Zr21Y6C26 in #225
functional: r2SCAN
cell volume V: 2949 Å³
number of formula units Z: 4

HfMoS3Te in P3m1
functional: LDA
cell volume: 120.5 Å³
number of atoms in the cell: 6

NiRuHf2 in #123
functional: PET-OMat-S (machine-learned potential)
unit cell volume: 66.23 Å³
number of formula units Z: 1

ZnHgCdSe3 in #8
functional: r2SCAN
cell volume: 322.7 Å³
number of formula units Z: 2
volume per atom: 26.90 Å³

In3Lu5 in #193
functional: vdW-DF-cx
conventional cell volume: 416.0 Å³
number of formula units Z: 2
volume per atom: 26.00 Å³

Hf3S3Se2Te in #156
functional: rev-vdW-DF2
unit cell volume (9 atoms): 217.3 Å³
volume per atom: 24.14 Å³

Mg4CoNiO6 in C2/m
functional: rigid-ion Morse (force field)
volume of the unit cell (Z = 2): 227.3 Å³

Ruddlesden–Popper Sr3V2O7 in I4/mmm
functional: PBEsol
volume of the unit cell (Z = 2): 289.5 Å³

In4SbP3 in #215
functional: PBE
cell volume V: 233.9 Å³
number of formula units Z: 1

Nb3TaN4 in #6
functional: MACE-MPA-0 (machine-learned potential)
cell volume V: 102.0 Å³
number of formula units Z: 1

AlInB2N4 in #6
functional: PBEsol
cell volume: 71.79 Å³
number of formula units Z: 1

CsCl-type RuV
functional: PBEsol
unit-cell volume: 26.19 Å³
number of atoms in the cell: 2

CuOs3Ta6 in #160
functional: PBE
cell volume V (hexagonal axes, Z = 3): 491.7 Å³

VNbIr2O8 in #47
functional: SevenNet-0 (machine-learned potential)
cell volume (Z = 1): 135.2 Å³

RuSiS in #31
functional: r2SCAN
unit cell volume (6 atoms): 90.90 Å³

Ti3MgN in #221
functional: r2SCAN
unit cell volume: 72.95 Å³
number of formula units Z: 1